Simulation summary

| Crystal | Space group | System | Functional | Remark | Result |
|---|---|---|---|---|---|
| zinc blende GaAs | - | ruthenium substitutional on gallium (Ru_Ga), at the chemical potential limit most favorable to the defect | r2SCAN with HSE06 band edges | - | defect formation energy ΔHD,q (q = +1, EF = EV) 1.54 eV; defect formation energy ΔHD,q (q = 0, EF = EV) 2.10 eV; defect formation energy ΔHD,q (q = -2, EF = EV) 4.86 eV |
| Sr3Mg2Cu2As4 (strontium magnesium copper arsenide) | No. 164 | oxygen substitutional on arsenic (O_As), 2d site at (1/3, 2/3, 0.61), at the chemical potential limit minimizing the defect formation energy | r2SCAN with HSE06 band edges | - | defect formation energy ΔHD,q (q = +1, EF = EV) 1.66 eV |
| SrN2O6 | No. 205 | lithium substitutional on strontium (Li_Sr), in equilibrium with the competing phases the host would decompose into | r2SCAN with HSE06 band edges | further charges may be stable | defect formation energy ΔHD,q (q = 0, EF = EV) 2.96 eV; defect formation energy ΔHD,q (q = -1, EF = EV) 5.39 eV |
| MgCaP2O7 | No. 2 | calcium-on-magnesium antisite (Ca_Mg), at the chemical potential limit most favorable to the defect | r2SCAN with HSE06 band edges | further charges may be stable | defect formation energy ΔHD,q (q = 0, EF = EV) 0.35 eV |
| bixbyite In2O3 | - | oxygen vacancy (V_O), at the chemical potential limit most favorable to the defect | r2SCAN with HSE06 band edges | further charges may be stable | defect formation energy ΔHD,q (q = +2, EF = EV) -3.84 eV; defect formation energy ΔHD,q (q = +1, EF = EV) -1.48 eV; defect formation energy ΔHD,q (q = 0, EF = EV) 1.08 eV |
| In2TeSe4 | No. 87 | selenium-on-indium antisite (Se_In), at the chemical potential limit most favorable to the defect | r2SCAN+rVV10 with HSE06 band edges | further charges may be stable | defect formation energy ΔHD,q (q = +1, EF = EV) 0.78 eV; defect formation energy ΔHD,q (q = 0, EF = EV) 1.49 eV; defect formation energy ΔHD,q (q = -1, EF = EV) 2.29 eV |
| BeMgSi2P4 | No. 82 | aluminum substitutional on silicon (Al_Si), Wyckoff 2d, x = 0, y = 0.5, z = 0.75, most favourable chemical potentials for this defect | r2SCAN with HSE06 band edges | - | defect formation energy ΔHD,q (q = 0, EF = EV) 1.33 eV; defect formation energy ΔHD,q (q = -1, EF = EV) 1.54 eV |
| Ba3Lu4O9 (barium lutetium oxide) | No. 146 | lutetium-on-barium antisite (Lu_Ba), Wyckoff position 3a at (0, 0, 0.16), chemical potentials most favourable to the defect | r2SCAN with HSE06 band edges | further charges may be stable | defect formation energy ΔHD,q (q = +1, EF = EV) -3.16 eV; defect formation energy ΔHD,q (q = -1, EF = EV) 6.64 eV |
| heidornite (Na2Ca3B5O18S2H2Cl) | - | silicon substitutional on boron (Si_B), 8f position, fractional coordinates 0.17, 0.01, 0.82, synthesis conditions most favouring the defect | r2SCAN with HSE06 band edges | - | defect formation energy ΔHD,q (q = +1, EF = EV) -2.18 eV; defect formation energy ΔHD,q (q = 0, EF = EV) 3.88 eV; defect formation energy ΔHD,q (q = -1, EF = EV) 9.05 eV |
| delafossite ScAgO2 | - | interstitial hydrogen atom (H_i), in equilibrium with the competing phases the host would decompose into | r2SCAN with HSE06 band edges | - | defect formation energy ΔHD,q (q = +1, EF = EV) 0.09 eV; defect formation energy ΔHD,q (q = 0, EF = EV) 2.65 eV; defect formation energy ΔHD,q (q = -1, EF = EV) 4.97 eV |
| CuMgVO4 (copper magnesium vanadium oxide) | No. 63 | nitrogen substitutional on oxygen (N_O), 8f position, fractional coordinates 0, 0.24, 0.53, synthesis conditions most favouring the defect | r2SCAN with HSE06 band edges | further charges may be stable | defect formation energy ΔHD,q (q = 0, EF = EV) 3.64 eV; defect formation energy ΔHD,q (q = -1, EF = EV) 4.39 eV |
| AgZn2GaSe4 | I-42m | Ga vacancy, in the growth that favours it most | r2SCAN with HSE06 band edges | further charges may be stable | defect formation energy ΔHD,q (q = +1, EF = EV) 1.69 eV; defect formation energy ΔHD,q (q = 0, EF = EV) 2.10 eV; defect formation energy ΔHD,q (q = -1, EF = EV) 2.71 eV; defect formation energy ΔHD,q (q = -2, EF = EV) 3.85 eV; defect formation energy ΔHD,q (q = -3, EF = EV) 5.47 eV |